DFT results

Within r²SCAN+U, Co$_{2}$NiMg$_{2}$O$_{5}$ (space group P$\bar{1}$) is found to have a ρ$_{calc}$ of 5.37 g/cc and a decomposition energy (negative if stable) of 9 meV per atom.
Within r²SCAN+rVV10, GeCl$_{2}$ (space group Pnma) is found to have a ρ$_{calc}$ of 2.78 g/cc and an atomization energy per atom of 3.11 eV atom⁻¹.
Li$_{6}$GeSi (space group Imma) was studied in DFT-r2SCAN, where its ρ$_{calc}$ equals 1.97 g/cc, its decomposition energy (negative if stable) equals 55 meV per atom, its atomization energy per atom equals 2.53 eV atom⁻¹ and its electronic density of states at the Fermi level N(E$_{F}$) equals 0.20 per eV per atom.
Within r²SCAN+D3, EuTeS$_{3}$ (space group P2$_{1}$/m) is found to have a ρ$_{calc}$ of 4.95 g/cc, a decomposition energy (negative if stable) of 86 meV per atom and an electronic density of states at the Fermi level N(E$_{F}$) of 0.53 per eV per atom.
Cd$_{2}$Ca$_{4}$AsP$_{3}$ (space group Cm) was studied in DFT-r2SCAN, where its ρ$_{calc}$ equals 3.79 g/cc, its decomposition energy (negative if stable) equals 1 meV per atom and its atomization energy per atom equals 3.45 eV atom⁻¹.
Within r²SCAN+rVV10, CoFeO$_{4}$H$_{2}$ (space group Pm) is found to have a ρ$_{calc}$ of 4.45 g/cc, a decomposition energy (negative if stable) of 60 meV per atom and an atomization energy per atom of 4.57 eV atom⁻¹.
CdClF (space group Imma) was studied in DFT-r2SCAN, where its ρ$_{calc}$ equals 4.33 g/cc.
Within DFT-r2SCAN, Ga$_{3}$MnTi$_{4}$ (space group I4/mcm) is found to have a ρ$_{calc}$ of 5.94 g/cc, a decomposition energy (negative if stable) of -31 meV per atom, an atomization energy per atom of 4.30 eV atom⁻¹ and an electronic density of states at the Fermi level N(E$_{F}$) of 0.46 per eV per atom.
Within DFT-r2SCAN, AgRbO$_{2}$ (space group Cmcm) is found to have a ρ$_{calc}$ of 4.41 g/cc, a decomposition energy (negative if stable) of -38 meV per atom and an atomization energy per atom of 3.08 eV atom⁻¹.
Within DFT-r2SCAN, VLi$_{3}$O$_{4}$ (space group Cmcm) is found to have a ρ$_{calc}$ of 2.59 g/cc, a decomposition energy (negative if stable) of 12 meV per atom and an atomization energy per atom of 5.14 eV atom⁻¹.
Rb$_{8}$Ge$_{3}$S$_{8}$ (space group Cm) was studied in r²SCAN+rVV10, where its ρ$_{calc}$ equals 3.20 g/cc and its atomization energy per atom equals 3.38 eV atom⁻¹.
TiAs$_{2}$S$_{2}$ (space group R$\bar{3}$m) was studied in PBE+D3, where its ρ$_{calc}$ equals 4.51 g/cc and its electronic density of states at the Fermi level N(E$_{F}$) equals 0.32 per eV per atom.
Mn$_{2}$CoRbO$_{4}$ (space group I$\bar{4}$) was studied in DFT-r2SCAN, where its ρ$_{calc}$ equals 4.87 g/cc, its decomposition energy (negative if stable) equals 245 meV per atom and its atomization energy per atom equals 4.47 eV atom⁻¹.
Bi$_{4}$Ca$_{5}$Ra (space group P$\bar{3}$m1) was studied in r²SCAN+rVV10, where its ρ$_{calc}$ equals 5.48 g/cc, its decomposition energy (negative if stable) equals 15 meV per atom and its atomization energy per atom equals 3.35 eV atom⁻¹.
alpha-Hg$_{3}$S$_{2}$Cl$_{2}$ was studied in r²SCAN+rVV10, where its ρ$_{calc}$ equals 6.85 g/cc, its decomposition energy (negative if stable) equals -62 meV per atom and its atomization energy per atom equals 2.13 eV atom⁻¹. As measured, Hg3S2Cl2 (I213) has a density of 6.89 g/cm³ (corderoite (α), cubic).
Within r²SCAN+D4, CuHgSCl (space group Pmc21) is found to have a ρ$_{calc}$ of 6.22 g/cc and a decomposition energy (negative if stable) of 13 meV per atom. In the lab, CuHgSCl (orthorhombic) shows a density of 6.16 g/cm³ (295 K, calculated from X-ray cell).